Formula  Symmetry  Functional  Result
TlCrSnCl6  P312  r²SCAN+U+rVV10  effective mass of electrons in the (001) plane 4.4 m_e; electron m* (∥ c) 4.0 m_e
CsSrI3  Cmcm  r²SCAN+rVV10  electron effective mass along [100] 0.36 m_e; electron mass parallel to the b-axis 0.66 m_e; electron m* (∥ c) 1.5 m_e
BaPbTeO6  P312  r²SCAN  effective mass of electrons in the (001) plane 0.44 m_e; electron m* (∥ c) 0.74 m_e
Fe2OF2  C2/c  r²SCAN+U  me* at 16° from [10−1] 0.49 m_e; electron mass parallel to the b-axis 0.53 m_e; me* at 7° from [101] 0.56 m_e